Calculated properties

When V2AgAl (space group P4/nmm, tetragonal) is calculated with r²SCAN, the unit-cell volume (Z = 10) is 603.2 Å³.
We ran r2SCAN+rVV10 on C6H16Br4Cu2N2 (space group P2_1/c, monoclinic) and found that its conventional cell volume (60 atoms) is 649.2 Å³ and its volume per atom is 10.82 Å³.
We ran r2SCAN+rVV10 on Mn3ScO5H (space group C2/m, monoclinic) and found that its unit-cell volume is 462.8 Å³, its number of formula units Z is 4 and its volume per atom is 11.57 Å³.
When La2OS2 (space group P4/nmm, tetragonal) is calculated with LDA, the conventional cell volume is 230.0 Å³, the number of formula units Z is 2 and the volume per atom is 23.00 Å³.
We ran HISS on Rb2Pd3Se4 (space group Fmmm, orthorhombic) and found that its unit cell volume is 1000 Å³, its number of formula units Z is 4 and its volume per atom is 27.79 Å³.
When Ta2Ru (space group I4/mmm, tetragonal) is calculated with rMS-RPBEl, the cell volume V (Z = 2) is 98.28 Å³ and the volume per atom is 16.38 Å³.
When HfZrC2 (space group I41/amd) is calculated with PET-OMAD-S (machine-learned potential), the conventional cell volume is 199.8 Å³ and the number of atoms in the cell is 16.
When Y4N2S3 (space group C2/m) is calculated with r²SCAN, the volume of the unit cell is 382.3 Å³, the number of atoms in the cell is 18 and the volume per atom is 21.24 Å³.
When LaHg2Al (space group Fm-3m, cubic) is calculated with r²SCAN, the volume of the conventional unit cell is 391.0 Å³, the number of atoms in the cell is 16 and the volume per atom is 24.44 Å³.
We ran r²SCAN on Ti6PtZn (space group Pm-3) and found that its unit cell volume is 127.9 Å³ and its number of atoms in the cell is 8.
When ScPd4As2 (space group P4_2/mnm, tetragonal) is calculated with GGA-PBEsol, the volume of the conventional unit cell is 227.6 Å³ and the number of formula units Z is 2.
We ran r²SCAN on Rh2AsBi (space group P2_1/c, monoclinic) and found that its cell volume is 296.5 Å³ and its number of formula units Z is 4.
When CoNiIr (space group Imm2) is calculated with r²SCAN, the unit cell volume is 72.66 Å³, the number of atoms in the cell is 6 and the volume per atom is 12.11 Å³.
When Zn3Se2Te (space group P-3m1) is calculated with PBE+D3(BJ), the conventional cell volume is 121.0 Å³ and the number of formula units Z is 1.
We ran rev-vdW-DF2 on 1T-NiTe2 and found that its unit-cell volume is 67.86 Å³ and its number of atoms in the cell is 3.
We ran r2SCAN+rVV10 on Ho3Zr2Sb3 (space group P6_3/mcm, hexagonal) and found that its unit cell volume is 392.3 Å³ and its number of formula units Z is 2.